Formula & Symmetry & Theory & Result \\
\hline
Cs2AgPbCl6 & Fm-3m & r²SCAN & volume of the unit cell 1234 Å³; number of formula units Z 4 \\
Zr3TiN4 & Pm-3m & r²SCAN & volume of the unit cell 92.16 Å³; number of formula units Z 1 \\
Cu3Al & I4/mmm & EAM (force field) & volume of the unit cell (Z = 2) 97.82 Å³ \\
PtNiSi2 & Pmc2_1 & PET-OMAD-S (machine-learned potential) & volume of the unit cell (8 atoms) 106.6 Å³ \\
AgCdInS3 & Cm & r²SCAN & volume of the unit cell 299.0 Å³; number of formula units Z 2 \\
SnGeSe2 & R-3m & GGA-PBE & volume of the unit cell (hexagonal axes) 302.8 Å³; number of formula units Z 3; volume per atom 25.23 Å³ \\
Na2LiOCl & P4/mmm & PET-MAD-S 1.6 (machine-learned potential) & volume of the unit cell 77.58 Å³; number of formula units Z 1 \\
ZrPtSSe3 & P3m1 & optB88-vdW & volume of the unit cell 141.7 Å³; number of formula units Z 1 \\
Lu15MgTi7SbO40 & P1 & r2SCANh & volume of the unit cell 881.9 Å³; number of formula units Z 1 \\
A15 Mo3Sn & - & r²SCAN & volume of the unit cell (Z = 2) 132.1 Å³; volume per atom 16.51 Å³ \\
Re3B & Cmcm & PET-OMat-S (machine-learned potential) & volume of the unit cell 201.4 Å³; number of formula units Z 4 \\
CsLaSn2O6 & P4/mmm & GGA-PBEsol & volume of the unit cell (Z = 1) 138.8 Å³ \\